Computed values

[G0W0 from r2SCAN (with r2SCAN's spin-orbit coupling added)] Bi6WO12 (R-3): calculated direct QP gap minus fundamental QP gap (G_0W_0, SOC included) = 0.38 eV